DFT results

crystal & symmetry & theory & occupation n_5p per Ba atom & mean energy of the filled barium 5p states measured from the valence band edge [eV] & occupation n_6d per U atom & occupation n_5f per U atom & mean energy of the filled uranium 5f states measured from the valence band edge [eV] & occupation n_4p per Se atom \\
\hline
monoclinic Li2Ba2USe5 & #12 & r2SCAN+rVV10 & 6.0 & -13.11 & 2.4 & 2.9 & -0.91 & 5.0 \\